{"compound": "BaSb2", "space_group": "P21/m", "method": "r2SCAN+rVV10", "energy above hull [meV/atom]": 0.0, "cohesive energy [eV/atom]": 3.51, "states at Fermi level [per eV per atom]": 0.08, "unenhanced Sommerfeld coefficient [mJ/(mol K²)]": 0.54, "density [g/cm³]": 5.97, "formation energy with spin-orbit coupling [eV/atom]": -0.907}
{"compound": "CoMn2V3", "space_group": "P4/mmm", "method": "r²SCAN", "energy above hull [meV/atom]": 60, "cohesive energy [eV/atom]": 4.35, "states at Fermi level [per eV per atom]": 0.64, "unenhanced Sommerfeld coefficient [mJ/(mol K²)]": 9.00, "density [g/cm³]": 7.08}